Computed values

[PET-OMat-S (machine-learned potential)] NbTaZn₄O₉ (P3c1): bulk modulus B = 147 GPa
[r2SCAN] CaZnGa (Pnma): bulk modulus B = 55 GPa
[r2SCAN+rVV10] SrDy3Si4 (Pmn21): bulk modulus B = 83 GPa
[r2SCAN] InNaGe₂O₆ (C2/c): bulk modulus B = 86 GPa
[SevenNet-l3i5 (machine-learned potential)] BaRhCoSn2 (P4/nmm): bulk modulus B = 80 GPa
[r2SCAN] In3GaO6 (Ia-3): bulk modulus B = 177 GPa
[r2SCAN+rVV10] C₂H₈MnN₁₀ (P2₁): bulk modulus B = 23 GPa
[r2SCAN] Mg2CuGaS4 (I-42m): bulk modulus B = 71 GPa